Calculated properties

Within DFT-r2SCAN, Pd8Ge2Si in C2/m is found to have a Fermi-level DOS projected onto Pd 4d orbitals (per eV per Pd atom) of 0.23, a Fermi-level DOS projected onto Ge 4s orbitals (per eV per Ge atom) of 0.061, a Fermi-level DOS projected onto Ge 4p orbitals (per eV per Ge atom) of 0.40 and a Fermi-level DOS projected onto Si 3p orbitals (per eV per Si atom) of 0.34. Within DFT-r2SCAN, WCr$_7$ in R$\bar{3}$m is found to have a Fermi-level DOS projected onto W 5d orbitals (per eV per W atom) of 0.093 and a Fermi-level DOS projected onto Cr 3d orbitals (per eV per Cr atom) of 0.095. Within DFT-r2SCAN, LaCoNi$_2$ in R3m is found to have a Fermi-level DOS projected onto La 5d orbitals (per eV per La atom) of 0.48, a Fermi-level DOS projected onto La 4f orbitals (per eV per La atom) of 0.034, a Fermi-level DOS projected onto Co 3d orbitals (per eV per Co atom) of 0.48 and a Fermi-level DOS projected onto Ni 3d orbitals (per eV per Ni atom) of 0.42. Within r²SCAN+rVV10, MgRh$_2$Bi$_4$ in R$\bar{3}$m is found to have a Fermi-level DOS projected onto Rh 4d orbitals (per eV per Rh atom) of 0.53, a Fermi-level DOS projected onto Bi 6s orbitals (per eV per Bi atom) of 0.046 and a Fermi-level DOS projected onto Bi 6p orbitals (per eV per Bi atom) of 0.42. Au$_8$InGa$_2$ in C2/m was studied in DFT-r2SCAN, where its Fermi-level DOS projected onto Au 5d orbitals (per eV per Au atom) equals 0.072, its Fermi-level DOS projected onto In 5s orbitals (per eV per In atom) equals 0.10, its Fermi-level DOS projected onto In 5p orbitals (per eV per In atom) equals 0.34, its Fermi-level DOS projected onto Ga 4s orbitals (per eV per Ga atom) equals 0.094 and its Fermi-level DOS projected onto Ga 4p orbitals (per eV per Ga atom) equals 0.28. Within DFT-r2SCAN, CaLa$_2$Cu in Cmcm is found to have a Fermi-level DOS projected onto Ca 3d orbitals (per eV per Ca atom) of 0.56, a Fermi-level DOS projected onto La 5d orbitals (per eV per La atom) of 1.10, a Fermi-level DOS projected onto La 4f orbitals (per eV per La atom) of 0.10 and a Fermi-level DOS projected onto Cu 3d orbitals (per eV per Cu atom) of 0.090. Ca2MgAu9Zn2 in C222 was studied in DFT-r2SCAN, where its Fermi-level DOS projected onto Ca 3d orbitals (per eV per Ca atom) equals 0.28, its Fermi-level DOS projected onto Au 5d orbitals (per eV per Au atom) equals 0.047 and its Fermi-level DOS projected onto Zn 3d orbitals (per eV per Zn atom) equals 0.005. Y$_3$HfPd$_{12}$ in P4/mmm was studied in DFT-r2SCAN, where its Fermi-level DOS projected onto Y 4d orbitals (per eV per Y atom) equals 0.32, its Fermi-level DOS projected onto Hf 5d orbitals (per eV per Hf atom) equals 0.37 and its Fermi-level DOS projected onto Pd 4d orbitals (per eV per Pd atom) equals 0.083. Within DFT-r2SCAN, SrRhPtGe$_2$ in P4/nmm is found to have a Fermi-level DOS projected onto Sr 4d orbitals (per eV per Sr atom) of 0.38, a Fermi-level DOS projected onto Rh 4d orbitals (per eV per Rh atom) of 0.32, a Fermi-level DOS projected onto Pt 5d orbitals (per eV per Pt atom) of 0.28, a Fermi-level DOS projected onto Ge 4s orbitals (per eV per Ge atom) of 0.049 and a Fermi-level DOS projected onto Ge 4p orbitals (per eV per Ge atom) of 0.37. Within DFT-r2SCAN, SrPd$_2$In$_4$ in Pnma is found to have a Fermi-level DOS projected onto Sr 4d orbitals (per eV per Sr atom) of 0.43, a Fermi-level DOS projected onto Pd 4d orbitals (per eV per Pd atom) of 0.18, a Fermi-level DOS projected onto In 5s orbitals (per eV per In atom) of 0.074 and a Fermi-level DOS projected onto In 5p orbitals (per eV per In atom) of 0.37. Within DFT-r2SCAN, Sc7Zr in Pmm2 is found to have a Fermi-level DOS projected onto Sc 3d orbitals (per eV per Sc atom) of 0.70 and a Fermi-level DOS projected onto Zr 4d orbitals (per eV per Zr atom) of 0.97. Within DFT-r2SCAN, La2MgPt3Zn4 in P-4m2 is found to have a Fermi-level DOS projected onto La 5d orbitals (per eV per La atom) of 0.93, a Fermi-level DOS projected onto La 4f orbitals (per eV per La atom) of 0.11, a Fermi-level DOS projected onto Pt 5d orbitals (per eV per Pt atom) of 0.20 and a Fermi-level DOS projected onto Zn 3d orbitals (per eV per Zn atom) of 0.008. Within DFT-r2SCAN, Y4IrAl12 in Im-3m is found to have a Fermi-level DOS projected onto Y 4d orbitals (per eV per Y atom) of 0.38, a Fermi-level DOS projected onto Ir 5d orbitals (per eV per Ir atom) of 0.20 and a Fermi-level DOS projected onto Al 3p orbitals (per eV per Al atom) of 0.17. Within DFT-r2SCAN, SrPt$_4$Ga$_2$Al in R$\bar{3}$m is found to have a Fermi-level DOS projected onto Sr 4d orbitals (per eV per Sr atom) of 0.57, a Fermi-level DOS projected onto Pt 5d orbitals (per eV per Pt atom) of 0.22, a Fermi-level DOS projected onto Ga 4s orbitals (per eV per Ga atom) of 0.054, a Fermi-level DOS projected onto Ga 4p orbitals (per eV per Ga atom) of 0.35 and a Fermi-level DOS projected onto Al 3p orbitals (per eV per Al atom) of 0.24. Ti$_3$Sn in I4/mmm was studied in DFT-r2SCAN, where its Fermi-level DOS projected onto Ti 3d orbitals (per eV per Ti atom) equals 0.74, its Fermi-level DOS projected onto Sn 5s orbitals (per eV per Sn atom) equals 0.006 and its Fermi-level DOS projected onto Sn 5p orbitals (per eV per Sn atom) equals 0.17. Within DFT-r2SCAN, LaPtGe in I4$_1$md is found to have a Fermi-level DOS projected onto La 5d orbitals (per eV per La atom) of 0.56, a Fermi-level DOS projected onto La 4f orbitals (per eV per La atom) of 0.093, a Fermi-level DOS projected onto Pt 5d orbitals (per eV per Pt atom) of 0.29, a Fermi-level DOS projected onto Ge 4s orbitals (per eV per Ge atom) of 0.016 and a Fermi-level DOS projected onto Ge 4p orbitals (per eV per Ge atom) of 0.63.